Calculated properties

compound & space group & system & theory & remark & result \\
\hline
Sc2TiO5 & Cmc21 & at 600 K & r²SCAN & - & cubic-to-harmonic force ratio in percent at classical thermal displacements 19; percentage contribution of four-phonon processes to the scattering of heat-carrying phonons 15; coherences' conductivity κ$_C$ as a percentage of total lattice thermal conductivity 22 \\
RbTlCl2 & P4/mmm & - & r2SCAN shifted to the HSE06 gap with spin–orbit coupling & - & photon energy at which the direct absorption coefficient reaches 1 μm⁻¹ 3.37 eV; calculated onset energy in excess of the band gap E$_g$ 0.72 eV; photon energy at which the direct absorption coefficient reaches 10 μm⁻¹ 4.16 eV; direct contribution to the absorption coefficient at 589 nm 0.00 per μm; ideal PCE at 0.5 μm absorber thickness (direct transitions only) 1.5 % \\
InAl$_2$GaP$_2$Sb$_2$ & Pm, monoclinic & - & PET-OMAD-S (machine-learned potential) & - & shear modulus (VRH average) 29.11 GPa; E$_{Hill}$ 75.13 GPa; Hill-averaged Poisson ratio 0.290; theoretical Vickers hardness (H$_v$, empirical model) 4.396 GPa; aggregate compressional wave velocity V$_P$ 4.721 km/s; isotropic aggregate V$_S$ 2.567 km/s \\
SrCuScS$_3$ & Cmcm, orthorhombic & iron substitutional on scandium (FeSc) & DD-RSH-CAM & - & acceptor ionization energy (0/-) 0.79 eV; acceptor level (0/-) below E$_c$ 1.60 eV \\
germanium diarsenide & Pbam, orthorhombic & - & r2SCAN with spin–orbit coupling & The undoped crystal's own electrons and holes change the coefficient by 10 μV/K or more up to 10¹⁸ per cm³ at 900 K, and the second set's often at heavier doping and lower temperature too. Those values hang on the gap, and on giving electrons and holes the same relaxation time. r2SCAN usually makes a gap too narrow. HSE06 gives these bands a gap of 1.24 eV & thermopower of the undoped material at 600 K assuming DOS-proportional scattering -686 μV/K; thermopower of the undoped material at 900 K assuming DOS-proportional scattering -419 μV/K \\
melt-quenched amorphous Ti$_{19}$Te$_{14.3}$O$_{66.7}$ & - & - & r2SCAN+rVV10 & a learned potential made the glass & mass density 4.70 g/cm^3 \\
NaPuMoO$_4$(SO$_4$) & I-4, tetragonal & - & r²SCAN & - & E above hull 4 meV/atom; cohesive energy E$_c$ 5.29 eV/atom; ρ 5.68 g/cm^3; formation energy per atom including spin-orbit coupling -2.313 eV/atom \\
ZrZnGa$_6$ & Cmmm, orthorhombic & - & r²SCAN & - & ΔH$_f$ -0.1 eV/atom \\
Ge7STe6 & R-3m & - & r²SCAN & - & ρ 6.065 g/cm^3; mean nearest-neighbour distance 2.933 Å; lattice parameter along the a axis 4.171 Å; cell parameter along the c axis 71.22 Å; mean distance between the germanium site and the 6 closest atoms 2.947 Å \\
Mg2VO3 & C2/m & temperature: 300 & Boltzmann equation in r2SCAN+U & without scattering by spins & r2SCAN+U BTE lattice thermal conductivity κ$_{lat}$ at 300 K, averaged over x, y and z 24.68 W m-1 K-1; smallest principal value of the lattice thermal conductivity tensor at 300 K from the Boltzmann transport equation with r²SCAN+U 21.84 W m-1 K-1; ratio of κ$_{ph}$ along the most conductive direction to that along the least conductive (300 K, Boltzmann equation, r²SCAN+U) 1.25 \\
YCrO4F & C2/m & - & r²SCAN & - & specific heat at constant volume at 298 K 0.583 J/g·K \\
Hf2Ti2CN3 & P3m1 & - & r²SCAN & - & V/N 11 Å^3/atom \\
CsNiO$_2$ & Cmce, orthorhombic & - & r²SCAN & - & maximum local moment m$_{max}$ 1.68 Bohr magnetons; spontaneous magnetization 0.00 T; FM stabilisation energy against the most favourable competing order -142 meV per magnetic atom \\
orthorhombic PtGe(001)/B1 LiF(100) & - & - & r2SCAN+rVV10 & - & minimum distance across the interface d$_{min}$ 2.85 Å; potential step due to the interface dipole 0.555 eV \\
TiPtCuGa & F-43m, cubic & - & r²SCAN & - & density of states at the Fermi energy 0.30 per eV per atom \\
orthorhombic Pd$_7$Se$_4$(100)/tetragonal SnO(001) & - & - & r2SCAN+rVV10 & - & minimum distance across the interface d$_{min}$ 2.58 Å; potential step due to the interface dipole 0.98 eV \\
ordered In$_{0.5}$Ga$_{1.5}$O$_3$ & P-1, triclinic & - & r²SCAN & - & pressure derivative of the band gap 45.9 meV/GPa; calculated volume deformation potential of the band gap a$_V$ -7.46 eV; calculated volume deformation potential of the minimum direct band gap -7.56 eV; bulk modulus under hydrostatic loading 163 GPa \\
Ba$_4$SrGa$_5$Sn (0001) & P-6m2, hexagonal & outermost layer a half-occupied layer of Ba, subsurface SrSn & r²SCAN & - & workfunction 2.1 eV \\
SrB2SiS6 & P1 & on the lattice of BaB2SiS6 & evGW0@r2SCAN & - & calculated energy band gap 4.5 eV \\
TiNb$_3$Mn$_8$ & Cm, monoclinic & - & r²SCAN & - & 46 component of the elastic stiffness tensor in Voigt notation -1.3 GPa \\
cubic PbSe(110)/bixbyite Dy$_2$O$_3$(110) & - & - & r2SCAN+rVV10 & - & work of separation (WoS) 0.79 J/m^2; minimum distance across the interface d$_{min}$ 2.25 Å; potential step due to the interface dipole 1.15 eV \\
lanthanum zirconium oxide pyrochlore & - & - & r²SCAN & - & electron polaron level depth (E$_{CBM}$ − ε$_{pol}$) 2.26 eV; stabilization energy due to electron self-trapping 0.87 eV; depth of the self-trapped electron level on Zr 2.26 eV \\
Zr$_6$In$_2$H & Fm-3m, cubic & - & r²SCAN & - & density of states at the Fermi energy 0.43 per eV per atom \\
Pb3MgSe2Te2 & R3m & on the lattice of Pb3CdSe2Te2 & OFR2 & - & calculated direct band gap 0.811 eV \\
β-Ga$_2$O$_3$(001) with a TiRe overlayer & - & - & r²SCAN & - & interfacial energy per unit area (γ$_{int}$) -2.29 J/m^2 \\
La$_2$MgZnTe$_5$ & Cmc2$_1$, orthorhombic & nitrogen substitutional on tellurium (NTe), site 4a at 0 0.29 0.02 & HSE06 & further charges may be stable & transition level (+/-) above E$_v$ 0.08 eV; transition level (+/-) below E$_c$ 1.29 eV \\
CuAu$_3$In$_8$ & Pm-3m, cubic & - & r²SCAN & - & ρ 9.479 g/cm^3; mean nearest-neighbour distance 2.762 Å; lattice parameter along the a axis 6.507 Å; mean Au–neighbor distance (8 nearest neighbors) 2.847 Å; mean Cu–neighbor distance (8 nearest neighbors) 2.733 Å \\
TiTaNbRh (110) & F-43m, cubic & 6.7 Å film & r²SCAN & doubtful & electronic DOS in a window of about ±0.2 eV centered on the Fermi energy 1.136 states/eV per atom \\
Rb$_6$HgSe$_4$ (11-20) & P6$_3$mc, hexagonal & outermost layer Rb, subsurface RbSe, from the bulk band edges & r2SCAN+rVV10 & - & surface electron affinity χ 1.3 eV \\
GaSb$_{1-x}$As$_x$ (x = 0.889) & F-43m, cubic & substitutionally disordered alloy & r2SCAN+rVV10 & - & ΔH$_f$ -0.4 eV/atom \\
BiMgO(AsO$_4$) & P-1, triclinic & (010) surface plane, outermost layer O, subsurface As & r²SCAN & - & change in distance of the outermost O atoms from the slab midplane on relaxation -0.37 Å \\
lead thiosilicate & P2$_1$/m, monoclinic & - & HSE06 & - & lowest zone-center optical phonon frequency (negative if imaginary) -68.35 1/cm \\